DFT results

crystal	symmetry	case	theory	remark	result
Ta-Au-Zn compound TaAu4Zn5	P4/mmm, no. 123	-	r²SCAN	-	R(450 nm) 63 %; R(550 nm) 62 %; R(633 nm) 62 %; R(650 nm) 63 %
Al8SnGe7O28	P1, no. 1	-	HSE	-	heat of formation -2.33 eV/atom
La4RhPTe2	P2/m, no. 10	-	r²SCAN+rVV10	-	ρ × λ (worst axis) 52.5 ×10⁻¹⁶ Ω m²
Mn-Ni-Al compound MnNiAl2	P4/mmm, no. 123	-	r²SCAN	-	K_0 112 GPa
Sr3FeGe2O9	P-3m1, no. 164	-	r²SCAN+U	-	atomic volume 11.2 A^3/atom
ZnTi2GeS6	P-1, no. 2	-	r²SCAN+rVV10	-	ρ 3.61 g/cm^3; decomposition energy ΔE_d (compound minus competing phases) 102 meV per atom; cohesive energy of the solid 4.47 eV/atom; total density of states (TDOS) at E_F 0.03 per eV per atom
amorphous Al94Mg6 oxynitride with 50% N	-	-	r²SCAN+rVV10	a learned potential made the glass	mass density 3.02 g/cm^3
barium zinc oxide BaZnO2	P3_121, no. 152	+2% [0001] uniaxial strain, lateral dimensions fixed	r²SCAN	-	directional harmonic mean hole mass ⟨1/m_h*⟩⁻¹ 1.895 m0; E_strained − E_unstrained 2.488 meV per atom; uniaxial tensile stress (negative in compression) 2.584 GPa